We ran DFT-r2SCAN on Sc12Ru7 (Im-3) (without spin polarization) and found that its calculated density is 5.59 g/cc, its atomization energy per atom is 5.15 eV atom⁻¹ and its D(E_F) is 1.17 per eV per atom. We ran DFT-r2SCAN on Ni2PtGa3 (Cmmm) and found that its calculated density is 9.54 g/cc, its atomization energy per atom is 4.41 eV atom⁻¹ and its D(E_F) is 0.35 per eV per atom. We ran PBE+D3 on SbBr2Cl (Cc) and found that its calculated density is 4.00 g/cc. When AgSn3Te4 (Pm-3m) is calculated with r²SCAN+rVV10, the calculated density is 6.85 g/cc, the formation energy with respect to competing phases is 41 meV/atom, the atomization energy per atom is 3.15 eV atom⁻¹ and the D(E_F) is 0.41 per eV per atom. When KLi3SiO4 (I41/a) is calculated with DFT-r2SCAN, the calculated density is 2.58 g/cc, the formation energy with respect to competing phases is 5 meV/atom and the atomization energy per atom is 4.90 eV atom⁻¹. When RbCd2SnP3 (P42/mmc) is calculated with DFT-r2SCAN, the calculated density is 4.43 g/cc, the formation energy with respect to competing phases is 68 meV/atom, the atomization energy per atom is 2.57 eV atom⁻¹ and the D(E_F) is 0.18 per eV per atom. We ran DFT-r2SCAN on KNaPbBr4 (Imma) and found that its calculated density is 3.65 g/cc, its formation energy with respect to competing phases is 48 meV/atom and its atomization energy per atom is 2.94 eV atom⁻¹. We ran DFT-r2SCAN on Ta2WFe (Fm-3m) and found that its calculated density is 15.96 g/cc, its atomization energy per atom is 7.15 eV atom⁻¹ and its D(E_F) is 0.577 per eV per atom. We ran r²SCAN+rVV10 on LiLuTe2 (R-3m) and found that its calculated density is 6.60 g/cc and its formation energy with respect to competing phases is 7 meV/atom. When TiCu2P2 (P-3m1) is calculated with DFT-r2SCAN, the calculated density is 5.52 g/cc, the formation energy with respect to competing phases is -5 meV/atom, the atomization energy per atom is 4.45 eV atom⁻¹ and the D(E_F) is 0.18 per eV per atom. When HgNiF6 (R-3) is calculated with DFT-r2SCAN, the calculated density is 6.16 g/cc and the atomization energy per atom is 3.00 eV atom⁻¹. When TiMnCuBe3 (R3m) is calculated with DFT-r2SCAN, the calculated density is 4.91 g/cc, the formation energy with respect to competing phases is 183 meV/atom, the atomization energy per atom is 3.93 eV atom⁻¹ and the D(E_F) is 0.73 per eV per atom. We ran r²SCAN+rVV10 on YAuTe2 (P3m1) and found that its calculated density is 7.40 g/cc, its formation energy with respect to competing phases is 118 meV/atom and its atomization energy per atom is 4.24 eV atom⁻¹. When RbAgC2 (P42/mmc) is calculated with DFT-r2SCAN, the calculated density is 3.35 g/cc, the formation energy with respect to competing phases is 370 meV/atom and the atomization energy per atom is 4.37 eV atom⁻¹. We ran r²SCAN+U on LiHg2TiF6 (P-1) and found that its calculated density is 5.43 g/cc and its formation energy with respect to competing phases is 21 meV/atom. We ran DFT-r2SCAN on ReOsIr (Pnma) and found that its calculated density is 22.14 g/cc, its formation energy with respect to competing phases is 19 meV/atom, its atomization energy per atom is 7.79 eV atom⁻¹ and its D(E_F) is 0.54 per eV per atom.